{"compound": "ZnAlON", "space_group": "R3m, No. 160", "method": "r2SCAN meta-GGA", "magnetic moment [μB/formula unit]": 0.00}